Calculated properties

Ga4B3N6Sb in R3m | GGA-PBEsol | cell volume V (hexagonal axes): 444.8 Å³ | number of formula units Z: 3
Ge<sub>3</sub>Sn<sub>4</sub> in C2/m, monoclinic | r²SCAN | cell volume V: 350.6 Å³ | number of formula units Z: 2 | volume per atom: 25.04 Å³
BaSrF4 in I41/amd | r²SCAN | cell volume V: 430.8 Å³ | number of formula units Z: 4
Nb<sub>3</sub>CN<sub>2</sub> in Pmmn, orthorhombic | MACE-MPA-0 (machine-learned potential) | cell volume V: 134.0 Å³ | number of atoms in the cell: 12
SmMnSi in P4/nmm | r²SCAN | cell volume V (Z = 2): 121.6 Å³
LiAg<sub>2</sub>Sb in Cmcm, orthorhombic | r²SCAN | cell volume V (16 atoms): 332.8 Å³
Sr3In in Fm-3m | PW91 | cell volume V (Z = 4): 630.7 Å³
Zr4CoAg in I422 | MACE-MPA-0 (machine-learned potential) | cell volume V (12 atoms): 240.3 Å³ | volume per atom: 20.02 Å³
In<sub>4</sub>BiAs<sub>3</sub> in P-43m, cubic | r2SCAN+rVV10 | cell volume V: 243.0 Å³ | number of formula units Z: 1
NbS2Cl2 in C2/m | revPBE+D3 | cell volume V: 410.4 Å³ | number of formula units Z: 4 | volume per atom: 20.52 Å³
α-SrMnO<sub>3</sub> in P6<sub>3</sub>/mmc, hexagonal | CHGNet 0.3.0 (machine-learned potential) (remark: not the ground state) | cell volume V (Z = 4): 245.6 Å³ | volume per atom: 12.28 Å³
cristobalite-type BPO<sub>4</sub> | HSE | cell volume V: 128.5 Å³ | number of formula units Z: 2 | volume per atom: 10.71 Å³
CuAl<sub>3</sub>P<sub>2</sub>S<sub>2</sub> in P-4m2, tetragonal | r²SCAN | cell volume V (Z = 1): 155.5 Å³ | volume per atom: 19.44 Å³
Li4CaN2 in R-3m | PET-OMat-S (machine-learned potential) | cell volume V (hexagonal axes): 258.7 Å³ | number of atoms in the cell: 21 | volume per atom: 12.32 Å³
Ni5Pb in R32 | AM05 | cell volume V (hexagonal axes): 218.6 Å³ | number of atoms in the cell: 18
Y<sub>3</sub>Mg<sub>2</sub>Ga in C2/m, monoclinic | GGA-PBEsol | cell volume V: 295.8 Å³ | number of atoms in the cell: 12
FeRuSi in P-3m1, trigonal | GGA-PBE | cell volume V (Z = 2): 73.38 Å³
GaIn<sub>3</sub>As<sub>2</sub>PSb in Pm, monoclinic | PET-OMat-S (machine-learned potential) | cell volume V (8 atoms): 232.5 Å³ | volume per atom: 29.06 Å³
ZrAgCu<sub>4</sub> in F-43m, cubic | EAM (force field) | cell volume V: 331.7 Å³ | number of atoms in the cell: 24
ZrTa3Si4 in Pmm2 | LDA | cell volume V (Z = 1): 127.2 Å³
ZrO<sub>2</sub> in C2/m, monoclinic | rigid-ion Morse (force field) | cell volume V: 266.0 Å³ | number of atoms in the cell: 18
USb<sub>2</sub> in P4/nmm, tetragonal | r²SCAN (remark: not the ground state) | cell volume V (6 atoms): 167.8 Å³
Ba2MnSi2O7I in P4bm | HSE | cell volume V: 415.7 Å³ | number of atoms in the cell: 26
La<sub>2</sub>InTe in Cmcm, orthorhombic | r²SCAN | cell volume V (Z = 4): 540.8 Å³
Cs3Na2Cl5 in P4/mmm | r2SCAN+rVV10 | cell volume V (10 atoms): 345.1 Å³
Gd3TiO in P-4m2 | SevenNet-0 (machine-learned potential) | cell volume V (5 atoms): 118.8 Å³
Hf<sub>2</sub>CoPdGe<sub>2</sub> in P3m1, trigonal | LDA | cell volume V (Z = 1): 93.92 Å³ | volume per atom: 15.65 Å³
Nb<sub>4</sub>Fe<sub>2</sub>NiPtSn<sub>4</sub> in I-4, tetragonal | MACE-MPA-0 (machine-learned potential) | cell volume V: 439.2 Å³ | number of formula units Z: 2
RePO<sub>5</sub> in C2/c, monoclinic | r²SCAN | cell volume V: 817.0 Å³ | number of atoms in the cell: 56
Mg<sub>6</sub>Pd<sub>2</sub>Al in P-3m1, trigonal | HISS | cell volume V (Z = 1): 163.9 Å³ | volume per atom: 18.21 Å³
SrCuSi<sub>2</sub> in Cmcm, orthorhombic | GGA-PBEsol | cell volume V: 297.8 Å³ | number of formula units Z: 4 | volume per atom: 18.61 Å³
δ-HAlO<sub>2</sub> in Pmn2<sub>1</sub>, orthorhombic | MACE-MPA-0 (machine-learned potential) | cell volume V: 58.35 Å³ | number of formula units Z: 2 | volume per atom: 7.294 Å³